Computed values

crystal & symmetry & system & functional & remark & result \\
\hline
NiAuF & Cmc21 & - & r²SCAN & - & mean combined spin moment of each Ni atom and the polarization it induces 1.52 Bohr magnetons \\
BaPt2InGa & P4/nmm & - & r²SCAN & - & density of states at the Fermi level with spin-orbit coupling 0.50 per eV per atom \\
SrCd2P2 & P-3m1 & - & r²SCAN & - & mean on-site interatomic force constant (IFC) for Sr 69 N/m; mean on-site interatomic force constant (IFC) for Cd 74 N/m; mean on-site interatomic force constant (IFC) for P 110 N/m \\
amorphous Sb59Si8Te28Se5 & - & - & r2SCAN+rVV10 & a learned potential made the glass; this method failed its lab check; its conductivities tend to be low & AF thermal conductivity at 300 K 0.147 W/(m K); thermal diffusivity a (T = 300 K) 0.122 mm²/s \\
F2 O1 Pt1 & Pca2$_1$ & fluorine antisite on the oxygen site (FO) & HSE & - & (1+/0) donor level above the valence band 1.23 eV; (1+/0) donor level below the conduction band 1.18 eV \\
C$_{11}$H$_{14}$N$_2$O$_4$ & P2$_1$ & - & r2SCAN+rVV10 & - & average partial charge on carbon by Bader partitioning 0.33 e; average partial charge on hydrogen by Bader partitioning 0.21 e; average partial charge on oxygen by Bader partitioning -1.24 e; average partial charge on nitrogen by Bader partitioning -0.81 e \\
ordered AgGa$_{0.5}$Al$_{0.5}$Se$_2$ & I$\bar{4}$ & nickel incorporated on the gallium sublattice (NiGa), in the growth that favours it most & r2SCAN+rVV10 with HSE06 band edges & - & formation energy at the VBM for charge state +3 1.42 eV; formation energy at the VBM for charge state +2 1.62 eV; formation energy at the VBM for charge state +1 1.10 eV; formation energy at the VBM for charge state 0 0.87 eV; formation energy at the VBM for charge state -1 1.70 eV; formation energy at the VBM for charge state -2 3.99 eV \\
c-BN(110) contacted by VPt$_3$ & - & - & r2SCAN with HSE06 band edges & this method failed its lab check & Schottky barrier Φ$_n$ 3.25 eV; Schottky barrier Φ$_p$ 2.54 eV \\
Br6 Np1 Rb3 & P2$_1$/c & - & r2SCAN+U & - & calculated minimum vertical gap between the valence and conduction bands 2.87 eV; calculated band-gap energy (incl. SOC) 2.73 eV \\
CaLaNiMoO6 & Pc & - & r2SCAN+U & - & G 69 GPa; Young's modulus of elasticity 180 GPa \\
Cr2 O6 Sn1 Sr1 & R3 & - & r2SCAN+U & - & r.m.s. amplitude of thermal vibration of Sr along the c-axis at T = 298 K 0.089 Å; r.m.s. amplitude of thermal vibration of Sr transverse to the c-axis at T = 298 K 0.069 Å; r.m.s. amplitude of thermal vibration of Cr along the c-axis at T = 298 K 0.058 Å; r.m.s. amplitude of thermal vibration of Cr transverse to the c-axis at T = 298 K 0.054 Å; r.m.s. amplitude of thermal vibration of Sn along the c-axis at T = 298 K 0.059 Å; r.m.s. amplitude of thermal vibration of Sn transverse to the c-axis at T = 298 K 0.054 Å \\
C3 Sr2 & Fdd2 & - & r²SCAN & - & wavenumber of the most intense Raman band 143 cm⁻¹; area percentage of the strongest Raman peak 23; absolute Raman efficiency of the dominant peak 1200 ×10⁻⁹ per cm per sr; Raman efficiency summed over all modes 5200 ×10⁻⁹ per cm per sr; isotropic average of the electronic dielectric tensor 6.12 \\